DFT results

formula	symmetry	case	theory	result
K₃BaMn₆Ga₂As₈	P3̄m1	double counting: fixed, bands: r2scan, kelvin: 600	r2SCAN+DMFT at 600 K with a fixed double counting, paramagnetic, with an assumed rate for phonons	dc resistivity ρ at T = 600 K (DMFT) 1281 μΩ cm; paramagnetic DMFT Seebeck coefficient at 600 K 65 μV/K
MnNiSb₂	P3̄m1	-	r2SCAN+DMFT at 600 K with a fixed double counting, paramagnetic, with an assumed rate for phonons	dc resistivity ρ at T = 600 K (DMFT) 90 μΩ cm; paramagnetic DMFT Seebeck coefficient at 600 K -10 μV/K
Fe₅Co₄	I4/mmm	-	r2SCAN+DMFT at 600 K with a fixed double counting, paramagnetic, with an assumed rate for phonons	dc resistivity ρ at T = 600 K (DMFT) 68 μΩ cm; thermopower at 600 K from DMFT -2.6 μV/K